Task: estimate the Boltzmann equation in the hybrid HSE06 result for tetragonal AlBe$_{2}$CuS$_{4}$ [I$\bar{4}$, no. 82] (temperature: 300).
Answer: mean lattice thermal conductivity in HSE06 at 300 K 15.4 W/(m K), lattice thermal conductivity in its worst direction at 300 K by the Boltzmann equation in HSE06 14.85 W/(m K), ratio of the best direction's lattice thermal conductivity to the worst's at 300 K by the Boltzmann equation in HSE06 1.05, mean width of the phonons, as a share of their frequency, at 300 K by the Boltzmann equation in HSE06 0.97 % and share of the lattice thermal conductivity that is tunnelling between modes at 300 K by the Boltzmann equation in HSE06 0.76 %